## AlV3Nb2 (R-3m)
HISS results
unit cell volume (hexagonal axes): 268.5 Å³
number of formula units Z: 3

## In4Sn4Bi3Sb (P-43m)
PBEsol results
unit cell volume (Z = 1): 387.3 Å³